Simulation summary

Crystal; Symmetry; Functional; Result
lanthanum nickel iridium germanide (La2Ni4IrGe3); P-4m2; r²SCAN; "sizes of spin moments (with spin-orbit coupling, Ir) 0.30 μB; net spin moment (with spin-orbit coupling) 0.82 μB per formula unit"
lithium mercury indium fluoride (Li2HgInF8); I-4m2; r²SCAN; sizes of spin moments (with spin-orbit coupling, Hg) 0.32 μB
cobalt thorium fluoride (CoThF6); R-3; r2SCAN+U; "sizes of spin moments (with spin-orbit coupling, Co) 2.65 μB; net spin moment (with spin-orbit coupling) 3.00 μB per formula unit"
VCoRuSn; F-43m; r²SCAN; "sizes of spin moments (with spin-orbit coupling, V) 0.57 μB; sizes of spin moments (with spin-orbit coupling, Co) 1.57 μB; net spin moment (with spin-orbit coupling) 2.01 μB per formula unit"